{"formula": "HfZrN2", "sg": "P4/mmm", "xc": "rev-vdW-DF2", "cell volume (4 atoms) [Å³]": 46.85, "volume per atom [Å³]": 11.71}
{"formula": "cubic FeKF3", "sg": "Pm-3m, no. 221", "xc": "LDA", "cell volume (Z = 1) [Å³]": 64.35, "volume per atom [Å³]": 12.87}
{"formula": "triclinic FeSi4P4", "sg": "P1, no. 1", "xc": "r²SCAN", "cell volume [Å³]": 143.2, "number of formula units Z": 1, "volume per atom [Å³]": 15.91}
{"formula": "rhombohedral GaSc3O6", "sg": "R-3, no. 148", "xc": "r²SCAN", "cell volume (hexagonal axes, 60 atoms) [Å³]": 682.2, "volume per atom [Å³]": 11.37}
{"formula": "trigonal In2Al2AsBi3", "sg": "P3m1, no. 156", "xc": "optB88-vdW", "cell volume (8 atoms) [Å³]": 275.6}
{"formula": "monoclinic Co3CdO4", "sg": "Pm, no. 6", "xc": "PBEsol", "remark": "not the ground state", "cell volume (8 atoms) [Å³]": 95.57, "volume per atom [Å³]": 11.95}
{"formula": "Ga2PSb", "sg": "P-4m2", "xc": "PET-MAD-S 1.6+D3(BJ) (machine-learned potential)", "cell volume (8 atoms) [Å³]": 191.3, "volume per atom [Å³]": 23.91}
{"formula": "hexagonal CuRu", "sg": "P-6m2, no. 187", "xc": "PET-OMAD-S (machine-learned potential)", "cell volume [Å³]": 25.26, "number of formula units Z": 1}
{"formula": "tetragonal Ag2SrO4", "sg": "P42/mmc, no. 131", "xc": "r²SCAN", "cell volume [Å³]": 224.6, "number of formula units Z": 2}
{"formula": "cubic SmKCs2Cl6", "sg": "Fm-3m, no. 225", "xc": "r²SCAN+rVV10", "cell volume (40 atoms) [Å³]": 1401}
{"formula": "tetragonal SrC2", "sg": "I4/mmm, no. 139", "xc": "PBEsol", "cell volume (6 atoms) [Å³]": 110.5}
{"formula": "hexagonal ZrN", "sg": "P-62m, no. 189", "xc": "r²SCAN", "cell volume (6 atoms) [Å³]": 79.13, "volume per atom [Å³]": 13.19}
{"formula": "Ti3W4", "sg": "Fmmm", "xc": "PBE", "cell volume (28 atoms) [Å³]": 458.7}
{"formula": "cubic GaNiPa", "sg": "F-43m, no. 216", "xc": "r²SCAN", "cell volume (12 atoms) [Å³]": 234.7}
{"formula": "tetragonal Sn2Au6Sr", "sg": "P4/mmm, no. 123", "xc": "r²SCAN", "cell volume [Å³]": 198.6, "number of formula units Z": 1}
{"formula": "orthorhombic SnAg2STe2", "sg": "Cmc21, no. 36", "xc": "PBEsol", "cell volume (24 atoms) [Å³]": 697.9, "volume per atom [Å³]": 29.08}